Calculated properties

According to r2SCAN meta-GGA, the (110) surface plane of As16In14LiMgMn [C2, no. 5] has a surface energy of 0.58 J m⁻².
According to r2SCAN+U, CrLiMo2O8 [P-1, no. 2] has a computed smallest direct gap of 2.73 eV.
At the r2SCAN+rVV10 level, KLiTe3U [Cmcm, no. 63] shows a magnitude of the spin contribution to the uranium magnetic moment in the presence of SOC of 2.03 μ_B.
According to HISS, the (11-20) surface plane of Al4Ir2RhTi [R-3m, no. 166] (thickness t = 6.4 Å) (remark: not the ground state) has a total magnetic moment per atom of 0.15 μB/atom.
According to r2SCAN meta-GGA, Li2AgAsO4 [I-42m] has a size of the O NMR quadrupolar coupling CQ of 7.39 MHz and a highest nuclear quadrupole resonance frequency of oxygen of 2.21 MHz.
At the DFT (PBEsol) level, AsLa2Te [R-3m, no. 166] (+0.5% (11-20) biaxial strain) shows a frequency of the lowest Γ-point optical mode (negative values denote imaginary frequencies) of 99.47 cm⁻¹.
According to r2SCAN meta-GGA, Ba6MgSi2 [Immm, no. 71] has a total magnetic moment per atom of 0.00 μB/atom.
According to r2SCAN with HSE06 band edges, Si_{i} in Ca6K2O15Si4 [P2/c, no. 13] has a (2-/4-) CTL above the VBM of 6.44 eV and a (2-/4-) CTL below the CBM of 0.22 eV.
According to r2SCAN+U, MgO9V4 [P4/n, no. 85] has a size of the V NMR quadrupolar coupling CQ of 8.65 MHz and a highest nuclear quadrupole resonance frequency of vanadium of 1.80 MHz.
At the HSE06 hybrid DFT level, the (Ti_{Hf}–N_{i}) defect complex in monoclinic hafnium oxide (remark: Ti_Hf–N_i can rearrange into a lower defect) shows a (3+/2+) CTL above the VBM of 1.50 eV, a (3+/2+) CTL below the CBM of 4.19 eV, a (2+/+) CTL above the VBM of 1.89 eV, a (2+/+) CTL below the CBM of 3.79 eV, a (+/-) CTL above the VBM of 2.66 eV and a (+/-) CTL below the CBM of 3.02 eV.
At the r2SCAN meta-GGA level, Ta5W4 [I4/mmm, no. 139] shows a density of electronic states g(E) within roughly 0.2 eV on either side of the Fermi level of 0.794 states/eV per atom.
At the r2SCAN meta-GGA level, Sr6In2P [P21/c] shows an average QTAIM atomic volume of Sr of 28.5 Å^3, an average QTAIM atomic volume of In of 75.0 Å^3 and an average QTAIM atomic volume of P of 42.5 Å^3.
According to r2SCAN meta-GGA, B8Ca2O15 [P-1, no. 2] has an energy above the convex hull of 73 meV per atom, a cohesive energy (E_coh) of 6.47 eV/atom and a ρ of 2.56 g cm⁻³.
At the r2SCAN meta-GGA level, Pu3PtIn3Ge2 [P-62m] shows a magnetic moment on the plutonium atom of 5.10 μ_B, a magnetic moment on the platinum atom of 0.04 μ_B and a magnetic moment on the germanium atom of -0.10 μ_B.
At the r2SCAN+rVV10 level, C10H16CaCuO10 [P-1] shows an elastic modulus c24 of -2.4 GPa, an elastic modulus c25 of -2.0 GPa, an elastic modulus c26 of 2.3 GPa, an elastic modulus c34 of -6.1 GPa, an elastic modulus c35 of 9.9 GPa and an elastic modulus c36 of -2.0 GPa.
According to r2SCAN meta-GGA, MgAgAu2 [I-4m2] (remark: metallic, and in good metals electrons carry most of the heat) has a Pugh's ductility index (B/G) of 3.39, a longitudinal sound velocity vL of 3.54 km s⁻¹, a speed of sound (transverse waves) of 1.63 km s⁻¹, a vm of 1.84 km s⁻¹, a ΘD of 211 K and a glass limit of κ_lat of 0.57 W/m·K.
According to r2SCAN meta-GGA, As3Rh4Sn [Pm, no. 6] has an interband ε2 at 3 eV of 15 and an interband ε2 at 5 eV of 13.
At the r2SCAN meta-GGA level, indium niobate (InNbO4) [Cmmm, no. 65] shows an elastic modulus c11 of 478 GPa, an elastic modulus c12 of 35.7 GPa, an elastic modulus c13 of 158 GPa, an elastic modulus c22 of 279 GPa, an elastic modulus c23 of 120 GPa and an elastic modulus c33 of 451 GPa.
At the r2SCAN+rVV10 level, Bi2GeS4 [R-3m, no. 166] (remark: doubtful) shows a directional harmonic mean hole mass ⟨1/mh*⟩⁻¹ of 0.425 m0.
According to r2SCAN meta-GGA, PTi3 [P42/n, no. 86] has an elastic modulus c16 of -2.3 GPa.
According to r2SCAN meta-GGA, BiO6Pr3 [R-3, no. 148] has a me* (DOS) of 9.8 m0, a CB effective density of states at 300 K of 7.6e+20 cm^-3, a spacing of the two lowest CBs of 0.27 eV, a hole mass of 2.8 m0, a valence-band density-of-states effective mass of 5.6 m0 and an effective density of states in the valence band at 300 K of 3.3e+20 cm^-3.
At the r2SCAN meta-GGA level, CoTiV [Cmcm, no. 63] shows an interband ε2 at 0.5 eV of 52, an interband ε2 at 0.75 eV of 43, an interband ε2 at 1 eV of 37, an interband ε2 at 1.25 eV of 37, an interband ε2 at 1.5 eV of 33 and an interband ε2 at 2 eV of 28.
At the HSE06 hybrid DFT level, CeMoN4Sr [P21/m, no. 11] shows a computed band-gap energy of 2.27 eV.
According to r2SCAN meta-GGA, Co2GeSc2 [C2/c, no. 15] has a rigidity modulus of 50.4 GPa, an elastic modulus of 132 GPa, a lateral contraction ratio ν of 0.31, a ρ of 5.95 g cm⁻³, a B of 115 GPa and an elastic anisotropy (universal index) of 0.35.
At the r2SCAN meta-GGA level, Al2Ca3Pd2 [Pbcm, no. 57] shows a V/N of 23.3 Å^3/atom.
According to HSE06 + SOC, holes in OsSbSe [P21/c, no. 14] has a Seebeck coefficient at 300 K and a carrier concentration of 1e+18 cm⁻³ of 610 μV/K, a Seebeck coefficient at 300 K and a carrier concentration of 1e+19 cm⁻³ of 415 μV/K, a Seebeck coefficient at 300 K and a carrier concentration of 1e+20 cm⁻³ of 242 μV/K and a Seebeck coefficient at 300 K and a carrier concentration of 1e+21 cm⁻³ of 97 μV/K.
According to HSE06 hybrid DFT, N4NbScZn2 [Pm, no. 6] has a computed smallest direct gap of 2.59 eV and a computed band-gap energy (incl. SOC) of 2.40 eV.
At the r2SCAN meta-GGA level, CrCuHfS4 [P21/m, no. 11] shows a computed band-gap energy of 0.00 eV.
According to HSE06 hybrid DFT, the (V_{Si}–H_{i}) defect complex in hafnium silicate (HfSiO4) [I41/amd, no. 141] has a net spin moment at charge -3 of 0 μ_B.
At the r2SCAN+rVV10 level, AsCdCl6Tl [P312, no. 149] shows an electric field gradient Vzz at Tl of -3.62 ×10²¹ V/m², an EFG asymmetry parameter η at the Tl site of 0.00, an electric field gradient Vzz at Cd of 0.97 ×10²¹ V/m², an EFG asymmetry parameter η at the Cd site of 0.00, an electric field gradient Vzz at As of 0.26 ×10²¹ V/m² and an EFG asymmetry parameter η at the As site of 0.00.
According to rev-vdW-DF2, Mo2STe3 [P3m1] (+2% biaxial strain in the (0001) plane) has a strain energy Es of 9.360 meV per atom and a mean biaxial stress (tension positive) of 3.165 GPa.
According to r2SCAN meta-GGA, the (100) surface of HfZr2Si2 [P4/mbm] (ending in half a plane of Hf over Si) has a surface energy of 2.21 J m⁻².